Crystal & Space group & Theory & Energy of formation [eV/atom] \\
\hline
rhombohedral Sc₂Co₃Ni & R3̄m & r²SCAN & -0.34 \\